DFT results

formula	space group	system	theory	remark	result
hafnium dioxide	Pca2_1	Mg_{Hf}–Mg_{Hf} pair	HSE06 hybrid DFT	-	total magnetisation (charge state -2) 0 μB
4H-SiC	P63mc	Ga on Si's site next to Si on C's site	HSE06 hybrid DFT	Ga_Si–Si_C(+1) can rearrange into a lower defect; Ga_Si–Si_C can rearrange into a lower defect	total magnetisation (charge state +1) 0 μB
α-aluminium oxide	R-3c	C_{O}–N_{O} pair	HSE06 hybrid DFT	the host may rearrange around C_O–N_O(+3)	total magnetisation (charge state +3) 0 μB